Simulation summary

Formula & Symmetry & Theory & Computed electronic band gap [eV] \\
\hline
AgCuAl2S4 & I-42m & r²SCAN & 1.8 \\